PBEsol gives Y$_{3}$Ge$_{4}$ (Cmcm, no. 63) a volume of the conventional unit cell of 599.6 Å³, a number of atoms in the cell of 28 and a volume per atom of 21.41 Å³.